At the r²SCAN level, $\mathrm{Fe_{Mg}}$ in Ca$_{3}$MgN (Pm$\bar{3}$m, cubic) (1 in 8) (remark: doubtful: the cells may be in different spin or electronic states, so their differences needn't come from the stated change) shows a relative change in volume per atom of -0.871 %.